Computed values

According to DFT-HSE06, TlMnCrI6 (P312) has a maximum absolute local magnetic moment on Mn (atomic-sphere integration) of 4.61 μB and a maximum absolute local magnetic moment on Cr (atomic-sphere integration) of 3.22 μB.
At the DFT (LDA) level, Ag3ScCl6 (R-3) shows a compression modulus of 50 GPa.
At the rev-vdW-DF2 level, chromium (Im-3m) shows a C33 of 477 GPa, a C44 of 98.6 GPa and a C66 of 98.6 GPa. In experiments on it, the C44 is 100 GPa (bcc, single crystal, 300 K, adiabatic).
According to r²SCAN+rVV10, C26H40P2 (P-1) has a shortest C–H bond length of 1.08 angstrom, a dNN(C–C) of 1.39 angstrom and a shortest C–P bond length of 1.84 angstrom.
According to r²SCAN+rVV10, CsRb3Ag2As2 (Pm) has a K/μ of 2.36, a longitudinal sound velocity of 2.68 km/s, a shear-wave speed cs of 1.40 km/s, a mean sound speed of 1.56 km/s, a Debye temperature of 145 K and a κ_min of 0.30 W/m·K.
At the DFT-r2SCAN level, the (100) facet of Hf2NbIn (P4/mmm) (top layer NbIn, then 2 Hf) shows a work function of 3.46 eV.
At the HSE06+BSE level, Cd2MnI6 (P-31m) shows an Eb (lowest direct exciton) of 0.590 eV, an excitation energy of the lowest-lying bright excitonic state of 3.079 eV and a refractive index at λ = 589 nm from the Bethe–Salpeter equation of 2.399.
At the r²SCAN+rVV10 shifted to the HSE06 gap level, RbTiSeS2 (P-1) shows a calculated absorption edge offset above Eg of 0.37 eV, an optical absorption edge at 10 μm⁻¹ (direct transitions only) of 2.28 eV, a linear absorption coefficient (direct transitions, 589 nm) of 6.2 per μm and a photovoltaic efficiency limit of a 0.5 μm film from direct optical transitions of 22.0 %.
At the PET-OMAD-S (machine-learned potential) level, Hf4InC2Se (P-6m2) (remark: without LO-TO splitting) shows a highest optical phonon frequency at Γ of 593 cm-1.
According to DFT-PBEsol, Ni6AlAs (P4/mmm) (remark: doubtful) has a bulk resistivity at room temperature of 35.5 micro-ohm cm.
At the DFT-r2SCAN level, VCoRhCu (F-43m) shows a density of electronic states at εF of 0.45 per eV per atom.
At the DFT-r2SCAN level, La2AgZn4Al3 (P-4m2) (remark: metallic, and in good metals electrons carry most of the heat) shows a K/μ of 1.83, a longitudinal sound velocity of 4.73 km/s, a shear-wave speed cs of 2.66 km/s, a mean sound speed of 2.96 km/s, a Debye temperature of 323 K and a κ_min of 0.75 W/m·K.